Simulation summary

## K2FeF5 in P4/mmm
hybrid DFT (HSE06) results
spin-alignment-induced bandgap narrowing in HSE06: 0.25 eV
HSE06 band gap in the ferromagnetic state: 4.43 eV

## HgCr2S4 in Fd-3m
hybrid DFT (HSE06) results
spin-alignment-induced bandgap narrowing in HSE06: 0.80 eV
HSE06 band gap in the ferromagnetic state: 1.01 eV